First-principles data

Formula & Symmetry & Method & d$_{NN}$(Ru–F) [Å] & d$_{NN}$(Ru–Br) [Å] \\
\hline
orthorhombic RuBrF$_3$ & Cmmm, #65 & r²SCAN+rVV10 & 1.86 & 2.45 \\